DFT results

Formula, System, Functional, Remark, Pair binding energy for (Be_B–Mg_B)′ formed from Be_B′ + Mg_B^{×} (energy released on pairing) [eV]
h-BN, (Mg_B–Be_B) defect complex, r2SCAN, Be_B–Mg_B(-1) has rearranged away from the named sites, 0.73